Simulation summary

Task: estimate the DFT-r2SCAN result for K<sub>2</sub>MgPuO<sub>6</sub> (Fm-3m, No. 225).
Answer: net magnetization 0.00 μB per atom

Q: What does r²SCAN+U give for Li2SrNpBr8 (P-1)?
A: The first-neighbor distance r(Li–Br) is 2.50 angstrom, the first-neighbor distance r(Np–Br) is 2.74 angstrom and the first-neighbor distance r(Sr–Br) is 3.00 angstrom.

Q: What does DFT-r2SCAN give for NbTaC (P2<sub>1</sub>/m, No. 11)?
A: The electrical resistivity at 300 K is 18.1 micro-ohm cm.

Q: What does DFT-r2SCAN give for LaBe<sub>3</sub>P<sub>3</sub> (Pnma, No. 62)?
A: The second-order elastic constant C<sub>44</sub> is 78.9 GPa, the second-order elastic constant C<sub>55</sub> is 41.4 GPa and the second-order elastic constant C<sub>66</sub> is 59.8 GPa.

Task: estimate the r²SCAN+rVV10 with HSE06 band edges result for an arsenic-on-selenium substitution (As<sub>Se</sub>) in RbAgSe<sub>4</sub> (P2<sub>1</sub>2<sub>1</sub>2<sub>1</sub>, No. 19) (Wyck. 4a, frac. coords. 0.14 0.36 0.82).
Answer: N<sub>unpaired</sub> (q = +1) 0.00, N<sub>unpaired</sub> (q = 0) 1 and N<sub>unpaired</sub> (q = -1) 0.00

Task: estimate the DFT-HSE06 result for GaCr<sub>5</sub>Se<sub>8</sub> (F-43m, No. 216).
Answer: calculated VBM–CBM gap 0.00 eV

Task: estimate the DFT-r2SCAN result for Sr2Rh4Sb3 (Cmce).
Answer: density of states at the Fermi level 0.62 per eV per atom

Task: estimate the DFT-r2SCAN result for ScV<sub>3</sub>O<sub>9</sub> (C2/c, No. 15).
Answer: pressure shift rate of the highest-frequency vibrational mode 4.5 cm-1/GPa, Gruneisen parameter of the highest phonon mode 0.14, minimum mode Grüneisen parameter γ<sub>min</sub> (ω ≥ 50 cm-1) -2.2 and B 33 GPa

Task: estimate the DFT-r2SCAN result for Pt<sub>3</sub>Zn (Cmmm, No. 65).
Answer: density of states at the Fermi level 0.71 per eV per atom

Task: estimate the DFT-r2SCAN result for Ti<sub>2</sub>Pd<sub>2</sub>InSb (I-42d, No. 122).
Answer: one-dimensional rms displacement of Ti atoms at 0 K 0.043 angstrom, one-dimensional rms displacement of Pd atoms at 0 K 0.035 angstrom, one-dimensional rms displacement of In atoms at 0 K 0.036 angstrom and one-dimensional rms displacement of Sb atoms at 0 K 0.034 angstrom

Q: What does SevenNet-0 (machine-learned potential) give for Y4Ru4Ga (C2/m)?
A: The V/N is 21.3 Å^3/atom.

Q: What does HSE06 + spin-orbit coupling give for electrons in spinel CdSc<sub>2</sub>S<sub>4</sub>?
A: The 600 K Seebeck coefficient when doped to 1e+18 carriers per cubic centimeter is -434 uV/K, the 600 K Seebeck coefficient when doped to 1e+19 carriers per cubic centimeter is -242 uV/K and the 600 K Seebeck coefficient when doped to 1e+20 carriers per cubic centimeter is -89 uV/K.

Task: estimate the DFT-r2SCAN result for HgCd7Te8 (F-43m).
Answer: dimensionless Fröhlich hole–LO-phonon coupling strength 0.76 and electron polaron coupling constant α 0.29

Task: estimate the HSE06 + spin-orbit coupling result for holes in Ca(OH)<sub>2</sub> (C2/c, No. 15).
Answer: 600 K Seebeck coefficient when doped to 1e+18 carriers per cubic centimeter 782 uV/K, 600 K Seebeck coefficient when doped to 1e+19 carriers per cubic centimeter 584 uV/K, 600 K Seebeck coefficient when doped to 1e+20 carriers per cubic centimeter 388 uV/K and 600 K Seebeck coefficient when doped to 1e+21 carriers per cubic centimeter 204 uV/K

Task: estimate the DFT-r2SCAN result for Y<sub>2</sub>CoIr (Fm-3m, No. 225).
Answer: DOS at E<sub>F</sub> with SOC 0.35 per eV per atom and cohesive energy including spin-orbit coupling 5.33 eV per atom

Q: What does DFT-r2SCAN give for kieserite-type ZnSeO<sub>4</sub>·H<sub>2</sub>O (remark: without LO-TO splitting)?
A: The highest optical phonon frequency at Γ is 3293 cm⁻¹.

Q: What does DFT-r2SCAN give for perovskite SrIrO3 (Pnma)?
A: The thermal expansion coefficient along the a axis at 300 K is -8.3 ×10⁻⁶ K⁻¹, the axial thermal expansivity (1/b)(db/dT) at 300 K is 10.2 ×10⁻⁶ K⁻¹ and the linear thermal expansion coefficient along the c axis at 300 K is 18.0 ×10⁻⁶ K⁻¹.

Q: What does DFT-r2SCAN give for Sr2InOsO6 (P21/c) (at 600 K)?
A: The κ<sub>lat</sub> is 2.3 W/(m·K), the isotopically pure lattice thermal conductivity is 2.3 W/(m·K), the lattice thermal conductivity at a grain size of 100 nm is 2.0 W/(m·K), the lattice contribution to the thermal diffusivity is 0.77 mm²/s, the heat capacity at constant volume (C<sub>v</sub>) is 2.97 MJ/(m³ K) and the anharmonic phonon line width in % of frequency (heat-capacity-weighted average) is 6.4.

Q: What does DFT-r2SCAN give for 4H-BaCrO<sub>3</sub> (P6<sub>3</sub>/mmc, No. 194)?
A: The Curie temperature is 189 K, the mean-field transition temperature T<sub>MF</sub> is 486 K, the paramagnetic Curie temperature θ<sub>p</sub> is 486 K and the magnon bandwidth is 362 meV.

Q: What does DFT-r2SCAN give for Pt4GaGe (P4/mmm)?
A: The optical dielectric constant (real part, 633 nm) is -6.6 and the imaginary relative permittivity (2nk) at 633 nm is 23.

Q: What does r²SCAN's bands fitted to HSE06's (with spin-orbit coupling) give for CaCdO<sub>2</sub> (Fd-3m, No. 227) (temperature: 600, bands: hse06, doping: 21)?
A: The HSE06+SOC band gap of the bands used (negative for band overlap) is 3.41 eV.

Q: What does DFT-r2SCAN give for La3Ni7Ga2 (R-3m)?
A: The number of 4s electrons per gallium atom in filled states is 1.2, the DOS-weighted average of E − E<sub>F</sub> over occupied Ga 4s states is -6.94 eV, the number of 4p electrons per gallium atom in filled states is 2.3 and the DOS-weighted average of E − E<sub>F</sub> over occupied Ga 4p states is -3.35 eV.

Q: What does DFT-r2SCAN give for double perovskite Ba<sub>2</sub>MgReO<sub>6</sub>?
A: The barium 5d density of states at the Fermi energy per eV per barium atom is 0.096, the rhenium 5d density of states at the Fermi energy per eV per rhenium atom is 2.16 and the oxygen 2p density of states at the Fermi energy per eV per oxygen atom is 0.24.

Q: What does DFT-r2SCAN give for Al<sub>3</sub>BP<sub>4</sub> (P-4m2, No. 115)?
A: The Voigt–Reuss–Hill shear modulus is 61.61 GPa, the Hill-averaged Young's modulus is 153.8 GPa, the elastic modulus C<sub>11</sub> is 187.6 GPa, the elastic modulus C<sub>12</sub> is 35.72 GPa and the elastic modulus C<sub>13</sub> is 71.29 GPa.

Task: estimate the DFT-r2SCAN result for YCu<sub>2</sub>O<sub>4</sub> (I4<sub>1</sub>/a, No. 88).
Answer: V/N 10.8 Å^3/atom

Q: What does r²SCAN+rVV10 give for ZrTe<sub>4</sub> (P4/mcc, No. 124)?
A: The number of 4d electrons per zirconium atom in filled states is 3.0, the DOS-weighted average of E − E<sub>F</sub> over occupied Zr 4d states is -2.60 eV, the number of 5s electrons per tellurium atom in filled states is 1.9, the DOS-weighted average of E − E<sub>F</sub> over occupied Te 5s states is -11.25 eV, the number of 5p electrons per tellurium atom in filled states is 4.2 and the DOS-weighted average of E − E<sub>F</sub> over occupied Te 5p states is -2.88 eV.

Q: What does DFT-r2SCAN give for ordered ScGa<sub>2</sub>Al<sub>0.5</sub>In<sub>0.5</sub>O<sub>6</sub> (C2, No. 5) (ε_[100] = -1%, uniaxial)?
A: The lattice parameter a is 9.563 angstrom, the cell parameter along the b axis is 9.084 angstrom, the c is 5.321 angstrom, the density ρ is 5.112 g/cm3, the average nearest-neighbor distance ⟨d<sub>NN</sub>⟩ is 1.881 angstrom and the shortest Ga–neighbor distance in the first coordination shell is 1.822 angstrom.

Task: estimate the DFT-r2SCAN result for the beryllium/InGaAs<sub>2</sub>(110) contact.
Answer: interfacial energy γ 1.65 J m⁻²

Task: estimate the PBE0 result for the titanium–nitrogen complex (Ti<sub>In</sub>–N<sub>O</sub>) in bixbyite In<sub>2</sub>O<sub>3</sub> (Ia-3, No. 206) (remark: N_O–Ti_In(+5) may not be converged).
Answer: E<sub>b</sub> for (N<sub>O</sub>-Ti<sub>In</sub>)<sup>5+</sup> formed from N<sub>O</sub><sup>4+</sup> + Ti<sub>In</sub><sup>+</sup> (positive if bound) -1.16 eV

Q: What does DFT-r2SCAN give for cubic KCdF3 (Pm-3m)?
A: The formation energy relative to the convex hull is 27 meV atom⁻¹, the crystal binding energy relative to isolated atoms is 3.59 eV per atom and the density ρ is 4.10 g/cm3.

Q: What does DFT-r2SCAN give for DyRu3B2 (P6/mmm)?
A: The imaginary part of the interband dielectric function at 0.5 eV is 58, the imaginary part of the interband dielectric function at 0.75 eV is 46, the imaginary part of the interband dielectric function at 1 eV is 52, the imaginary part of the interband dielectric function at 1.25 eV is 47, the imaginary part of the interband dielectric function at 1.5 eV is 20 and the imaginary part of the interband dielectric function at 2 eV is 14.

Q: What does r²SCAN+rVV10 shifted to the HSE06 gap give for C19H15BrN2O (P-1)?
A: The calculated absorption onset energy minus bandgap is 0.08 eV, the optical absorption edge at 10 μm⁻¹ (direct transitions only) is 2.60 eV, the absorption coefficient at 589 nm from direct transitions is 0.00 per μm and the theoretical maximum power conversion efficiency of a 0.5 μm thick solar cell from direct absorption is 8.8 %.